Simulation summary

Within PBEsol, Heusler PrAu2In is found to have a volume of the conventional unit cell of 350.7 Å³, a number of formula units Z of 4 and a volume per atom of 21.92 Å³. trigonal MgYAu2Cd2 [P-3m1] was studied in HSE12, where its volume of the conventional unit cell (6 atoms) equals 128.3 Å³. cubic Cd4Te3Se [P-43m] was studied in PBE+D3(BJ), where its volume of the conventional unit cell equals 268.3 Å³ and its number of formula units Z equals 1. Within r²SCAN, NiPS [Pca21] is found to have a volume of the conventional unit cell of 169.1 Å³, a number of formula units Z of 4 and a volume per atom of 14.10 Å³. Within PBEsol, hcp Sr [P63/mmc] is found to have a volume of the conventional unit cell of 104.7 Å³, a number of atoms in the cell of 2 and a volume per atom of 52.33 Å³. Mg2SeTe [Pmn21] was studied in r²SCAN, where its volume of the conventional unit cell equals 237.7 Å³, its number of formula units Z equals 2 and its volume per atom equals 29.72 Å³. monoclinic K3LaBi2Se6 [C2/m] was studied in r²SCAN+rVV10, where its volume of the conventional unit cell (24 atoms) equals 733.9 Å³ and its volume per atom equals 30.58 Å³. Rb4LiSc2CuP4 [Pmm2] was studied in r²SCAN+rVV10, where its volume of the conventional unit cell equals 373.9 Å³, its number of formula units Z equals 1 and its volume per atom equals 31.16 Å³. Within r²SCAN, tetragonal ThRhGeSi2 [I4mm] is found to have a volume of the conventional unit cell (10 atoms) of 182.1 Å³ and a volume per atom of 18.21 Å³. K6Zn3O [C2/m] was studied in PBEsol, where its volume of the conventional unit cell equals 692.2 Å³, its number of atoms in the cell equals 20 and its volume per atom equals 34.61 Å³. Within PBE, InGa2Al3N6 [Cm] is found to have a volume of the conventional unit cell of 283.9 Å³, a number of atoms in the cell of 24 and a volume per atom of 11.83 Å³. Within r²SCAN, orthorhombic LuCr4Si2 [Pnnm] is found to have a volume of the conventional unit cell of 209.9 Å³, a number of formula units Z of 2 and a volume per atom of 14.99 Å³. Within r²SCAN, Zn2Ge2SbP3 [C2] is found to have a volume of the conventional unit cell (16 atoms) of 348.9 Å³. monoclinic Mg2Cd2Te3Se [C2] was studied in r²SCAN, where its volume of the conventional unit cell (16 atoms) equals 521.8 Å³. Within PBEsol, Ti3In [Pm-3m] is found to have a volume of the conventional unit cell of 69.27 Å³, a number of formula units Z of 1 and a volume per atom of 17.32 Å³. rhombohedral lanthanum lutetium oxide [R-3c] was studied in SCAN, where its volume of the conventional unit cell (hexagonal axes, Z = 6) equals 441.1 Å³ and its volume per atom equals 14.70 Å³. Within MACE-MPA-0 (machine-learned potential), tetragonal La3Pt2N3P2 [I4/mmm] is found to have a volume of the conventional unit cell of 337.3 Å³ and a number of atoms in the cell of 20. cubic CsAcCl4 [Fd-3m] was studied in HSE06, where its volume of the conventional unit cell equals 3346 Å³, its number of formula units Z equals 16 and its volume per atom equals 34.86 Å³. Within EAM (force field), tetragonal CoMoCu [P4/nmm] is found to have a volume of the conventional unit cell (Z = 2) of 80.69 Å³ and a volume per atom of 13.45 Å³. Within LDA, tetragonal TiMoC [I4_1md] is found to have a volume of the conventional unit cell of 148.8 Å³ and a number of formula units Z of 4. delta-MoN [P63mc] was studied in PBEsol, where its volume of the conventional unit cell (Z = 8) equals 157.5 Å³. Within r²SCAN, tetragonal Lu3Ru2In [P4/mmm] is found to have a volume of the conventional unit cell of 122.4 Å³, a number of formula units Z of 1 and a volume per atom of 20.40 Å³. orthorhombic V3WIr4 [Cmmm] was studied in r²SCAN, where its volume of the conventional unit cell equals 223.8 Å³, its number of formula units Z equals 2 and its volume per atom equals 13.99 Å³. Within r²SCAN, monoclinic Sr2Pt6SiSb [C2/m] is found to have a volume of the conventional unit cell of 432.2 Å³ and a number of formula units Z of 2. tetragonal W2IrPt [I4/mmm] was studied in OFR2, where its volume of the conventional unit cell equals 119.6 Å³ and its number of formula units Z equals 2. orthorhombic TaCrIrNi [Pmmm] was studied in r²SCAN (remark: doubtful), where its volume of the conventional unit cell (Z = 1) equals 55.22 Å³. Within PBEsol, Li2BaCaBi2 [P-3m1] is found to have a volume of the conventional unit cell of 170.2 Å³ and a number of formula units Z of 1. rhombohedral VSb2I2 [R-3m] was studied in r²SCAN+rVV10, where its volume of the conventional unit cell (hexagonal axes) equals 991.8 Å³ and its number of atoms in the cell equals 30. FePd2Pt [P4/mmm] was studied in HSE06, where its volume of the conventional unit cell equals 58.17 Å³ and its number of formula units Z equals 1. Within r²SCAN, cubic La4AsN3 [Pm-3m] is found to have a volume of the conventional unit cell (Z = 1) of 174.1 Å³. Within r²SCAN, Mg3Pd2AuH3 [P-3m1] is found to have a volume of the conventional unit cell (Z = 1) of 108.8 Å³. rhombohedral KGdO2 [R-3m] was studied in r²SCAN, where its volume of the conventional unit cell (hexagonal axes, Z = 3) equals 199.6 Å³.